Task: estimate the SevenNet-l3i5+D3(BJ) (machine-learned potential) result for an ultrathin sheet of monoclinic MoW2S6 in No. 8 (1-layer-thick film).
Answer: energy of cleavage 0.55 J m⁻²

Task: estimate the PBE result for trigonal ordered Sc0.5In0.5N in No. 156.
Answer: mean atomic volume 15.3 A^3/atom